Computed values

Calculations on orthorhombic Mg₂(BO₃)F(110) surface (Pnma) (top layer half a plane of O₂F₂, then Mg) with DFT-r2SCAN yield a theoretical surface band gap of 4.13 eV.